Calculated properties

InGa4PAs4 in R3m, +0.75% biaxial strain in the (0001) plane by GFN1-xTB (tight binding) => E(ε) − E(0) 0.975 meV per atom, mean in-plane stress (negative in compression) 0.853 GPa
Au₂HgTh in Fm3̄m by r2SCAN => unscreened Drude plasma frequency ħω_p 6.05 eV, lowest-energy plasmon 12.18 eV, localized surface plasmon resonance quality factor −ε1/ε2 at 633 nm 1.2, percentage of solar radiation absorbed by an opaque slab 32 %, VLT (10 nm film) 51 %, interband ε2 averaged over 800–2500 nm 37
CsGaTe₂ in I4/mcm by r²SCAN+rVV10 => compression modulus 21 GPa
CuNdS₂ in P2₁/c, N atom occupying a S lattice site (N_{S}), 4e (0.09, 0.73, 0.5), under optimal growth conditions for forming this defect by r²SCAN with HSE06 band edges => defect formation energy at mid-gap 2.67 eV
N₆NbTi₂V₃ in R3 by PET-OMat-S (machine-learned potential) => compression modulus 280 GPa
Mg₃Te₄Zn in P4̄3m, interstitial K (Kᵢ) by r²SCAN+rVV10 => insertion voltage for a single K atom -0.89 V, effective volume of one added potassium atom 32.7 Å³
MgTiZr₂ in P4/mmm by r2SCAN => interband part of Im ε(ω) at a photon energy of 0.5 eV 43, interband part of Im ε(ω) at a photon energy of 0.75 eV 41, interband part of Im ε(ω) at a photon energy of 1 eV 39, interband part of Im ε(ω) at a photon energy of 1.25 eV 40, interband part of Im ε(ω) at a photon energy of 1.5 eV 44, interband part of Im ε(ω) at a photon energy of 2 eV 26
In₂Se₄Te in I4/m, N atom occupying a Se lattice site (N_{Se}), at the defect's most favorable μ limit by r²SCAN+rVV10 with HSE06 band edges => defect formation energy at mid-gap 3.34 eV
FeIn₃Sc₄ in P4/mmm by r2SCAN => Vzz at the Fe nucleus 2.84 ×10²¹ V/m², EFG asymmetry (Fe) 0.00
Ba₂Cu₃O₅ in Cmmm by r2SCAN => largest phonon frequency in the Brillouin zone 614 1/cm, frequency of the highest longitudinal optical (LO) mode at the Γ point 614 1/cm, average phonon frequency ⟨ω⟩ 258 1/cm, Debye temp. (from avg. phonon frequency) 495 K, max. phononic bandgap width 0 1/cm, zero-point energy correction 48.0 meV per atom
CrNi12Cu3 in P4/mmm by r2SCAN => Vzz at the Cr nucleus 1.03 ×10²¹ V/m², EFG asymmetry (Cr) 0.00, absolute value of eQV_zz/h at the chromium nucleus 3.73 MHz, frequency of the uppermost Cr NQR line 1.87 MHz
Cu₂I₄Zn in I4̄2m by r²SCAN+D3(BJ) => mean atomic volume 30.4 Å³ per atom
AlC₂Pa₂ in I4/mmm by isotropic Eliashberg theory in r²SCAN => r2SCAN superconducting transition temperature from isotropic Eliashberg theory 0.0 K
AgCrF₆ in P1̄ by r²SCAN+U => largest phonon frequency in the Brillouin zone 723 1/cm, frequency of the highest longitudinal optical (LO) mode at the Γ point 723 1/cm, average phonon frequency ⟨ω⟩ 294 1/cm, Debye temp. (from avg. phonon frequency) 563 K, max. phononic bandgap width 24 1/cm, zero-point energy correction 54.6 meV per atom
B₂KO₆Sb in Cc, temperature: 300 K by r2SCAN => size of cubic forces relative to harmonic forces in per cent for classical thermal motion 13
Ag₃S₂Se₂V in Cmm2 by r²SCAN+rVV10 => mean atomic volume 26.9 Å³ per atom
Cs₂F₅KORu in I4mm by HSE06 => computed minimum vertical gap between the valence and conduction bands 3.33 eV
LiNd2HO3 in Immm, at 300 K by r2SCAN => lattice component of thermal conductivity (κl) 5.4 W m⁻¹ K⁻¹, κL (isotopically pure) 5.5 W m⁻¹ K⁻¹, lattice thermal conductivity at a grain size of 100 nm 3.7 W m⁻¹ K⁻¹, lattice thermal diffusivity (D_lat) 2.1 mm²/s, volumetric heat capacity at constant volume 2.59 MJ/(m³ K)
Mn3(BO3)2 in Pnnm by r²SCAN+U => elastic constant C44 36.0 GPa, elastic constant C55 58.4 GPa, elastic constant C66 47.9 GPa
Cu₂LaSc in P4/mmm by r2SCAN => compression modulus 72 GPa
Co₂HfSn₂ in Pmmn by r2SCAN => D(EF) with spin-orbit interaction 0.28 per eV per atom
Ba₄Ga₂O₇ in P2₁/c, Ba-site vacancy (V_{Ba}), 4e (0.25, 0.55, 0.79), under optimal growth conditions for forming this defect by r²SCAN with HSE06 band edges => formation energy in the +2 charge state with the Fermi level at the valence band maximum 2.40 eV, formation energy in the +1 charge state with the Fermi level at the valence band maximum 2.58 eV, formation energy in the -1 charge state with the Fermi level at the valence band maximum 4.01 eV, formation energy in the -2 charge state with the Fermi level at the valence band maximum 5.40 eV
Na3Cd2PdO6 in C2/m by r2SCAN => Cd local moment 0.03 Bohr magnetons, Pd local moment 0.15 Bohr magnetons
Bi₂Li₄O₅ in P1̄ by r2SCAN => occupation n_6s per Bi atom 1.5, bismuth 6s band centre (filled states only, valence band top at zero) -8.37 eV, occupation n_6p per Bi atom 1.6, bismuth 6p band centre (filled states only, valence band top at zero) -3.24 eV, occupation n_2p per O atom 5.2, oxygen 2p band centre (filled states only, valence band top at zero) -2.06 eV